Compound, Symmetry, Method, Remark, Result
yttrium rhodium silicide (YRhSi3), I4mm, DFT (r2SCAN), -, cell volume (10 atoms) 168.5 Å³
HfMgTi2As2, I4mm, DFT-PBEsol, -, conventional cell volume (Z = 2) 206.9 Å³
Ca-Pd-Ag-Pb compound CaPdAgPb2, I-4m2, PET-OMat-S (machine-learned potential), -, cell volume V (Z = 2) 266.7 Å³
europium platinum silver germanide (EuPtAgGe2), I-4m2, hybrid DFT (HSE06), not the ground state, cell volume V 202.2 Å³; number of atoms in the cell 10
Mn2Ge, P63/mmc, hybrid DFT (HSE06), doubtful, cell volume V (6 atoms) 99.39 Å³
Ga4GeS4, I-4, DFT (r2SCAN), -, unit cell volume (Z = 2) 400.0 Å³
molybdenum tungsten telluride (MoWTe4), Pmm2, r2SCAN+rVV10, -, volume of the unit cell 169.8 Å³; number of formula units Z 1
Ca-Co-Au compound Ca2Co3Au, R-3m, DFT-PBEsol, -, unit cell volume (hexagonal axes) 291.1 Å³; number of atoms in the cell 18
CdGePAs, R3m, MACE-MPA-0 (machine-learned potential), -, "volume of the unit cell (hexagonal axes, Z = 3) 314.0 Å³; volume per atom 26.16 Å³"
Ir-Ag-Cu-Al compound IrAgCuAl, F-43m, DFT (r2SCAN), -, unit cell volume 223.5 Å³; number of formula units Z 4; volume per atom 13.97 Å³
LaScTa2O8, P2, MACE-MPA-0 (machine-learned potential), -, conventional cell volume (Z = 1) 158.0 Å³; volume per atom 13.17 Å³
ordered Tm2Cd0.5Hg0.5S4, F-43m, DFT (LDA), -, unit cell volume 1307 Å³; number of atoms in the cell 56
V-Zn compound V3Zn4, P6/mmm, DFT (r2SCAN), -, conventional cell volume 99.10 Å³; number of atoms in the cell 7
L11 PtAg, R-3m, EAM (force field), -, cell volume (hexagonal axes) 91.87 Å³; number of atoms in the cell 6
VO2, P21/c, DFT-PBE, -, unit-cell volume (12 atoms) 112.5 Å³
Cu2O3, R-3c, r2SCAN+U, -, unit cell volume (hexagonal axes) 282.6 Å³; number of atoms in the cell 30; volume per atom 9.420 Å³
Sb2Te3, Pnma, PET-MAD-S 1.6+D3(BJ) (machine-learned potential), -, unit cell volume (20 atoms) 670.6 Å³
β-LiAl, Fd-3m, DFT-PBEsol, -, volume of the conventional unit cell 252.5 Å³; number of formula units Z 8; volume per atom 15.78 Å³
In4SeS3, P1, rev-vdW-DF2, -, volume of the conventional unit cell 196.0 Å³; number of formula units Z 1
beryllium tin sulfide (BeSnS2), P3m1, DFT (LDA), -, unit cell volume (4 atoms) 83.20 Å³
ScZrTiAl, P4/nmm, DFT-PBEsol, -, volume of the unit cell 152.0 Å³; number of atoms in the cell 8
Mg2NiZn, Fm-3m, DFT (r2SCAN), -, conventional cell volume 244.1 Å³; number of formula units Z 4
Sc-Pd-Cu-Sn compound ScPdCuSn, F-43m, PET-MAD-S 1.6 (machine-learned potential), -, conventional cell volume 269.1 Å³; number of formula units Z 4
CdHgTiSe4, I-4, DFT-PBEsol, -, volume of the unit cell 371.9 Å³; number of formula units Z 2